Calculated properties

Within DFT (LDA), MnCaO2 (space group C2/m) is found to have a magnetic moment of 0.00 μB per formula unit.
Rh5Mg3 (space group Cmmm) was studied in DFT (r2SCAN), where its magnetic moment equals 0.00 μB per formula unit.
CoScH6 (space group C2/m) was studied in DFT (r2SCAN), where its magnetic moment equals 0.00 μB per formula unit.
Within DFT (r2SCAN), NiY2Si3 (space group Pmmn) is found to have a magnetic moment of 0.00 μB per formula unit.
Within DFT (r2SCAN), In3Rh2 (space group P-3m1) is found to have a magnetic moment of 0.00 μB per formula unit.
NaPt3O6 (space group Cmmm) was studied in DFT (r2SCAN) (remark: the magnetic order is undecided), where its magnetic moment equals 0.62 μB per formula unit.
Within PBE+U, Fe3BiNa4O8 (space group R-3m) (remark: another spin order may be lower) is found to have a magnetic moment of 5.01 μB per formula unit.
Within DFT (r2SCAN), MnKF3 (space group I4/mcm) (remark: not the ground state) is found to have a magnetic moment of 5.0 μB per formula unit.